Simulation summary

trigonal ordered Ba<sub>0.5</sub>Ca<sub>0.5</sub>CuAs (space group P-3m1) by r2SCAN meta-GGA -> solar absorptivity of the opaque material 61 %, visible transmittance T<sub>vis</sub> at a film thickness of 10 nm 28 %, width of the hyperbolic region 0.00 eV, interband ε<sub>2</sub> averaged over 800–2500 nm 1.5
monoclinic InAsTe<sub>3</sub> (space group P2<sub>1</sub>/m) by r²SCAN+rVV10 -> solar absorptivity of the opaque material 47 %, visible transmittance T<sub>vis</sub> at a film thickness of 10 nm 15 %, width of the hyperbolic region 0.00 eV, interband ε<sub>2</sub> averaged over 800–2500 nm 9.6
rhombohedral BaPb<sub>2</sub>As<sub>2</sub> (space group R-3m) by r²SCAN+rVV10 -> solar absorptivity of the opaque material 56 %, visible transmittance T<sub>vis</sub> at a film thickness of 10 nm 25 %, width of the hyperbolic region 0.00 eV, interband ε<sub>2</sub> averaged over 800–2500 nm 3.4
tetragonal RuTaO<sub>4</sub> (space group I4<sub>1</sub>md) by r2SCAN meta-GGA -> solar absorptivity of the opaque material 74 %, visible transmittance T<sub>vis</sub> at a film thickness of 10 nm 67 %, width of the hyperbolic region 0.00 eV, interband ε<sub>2</sub> averaged over 800–2500 nm 6.9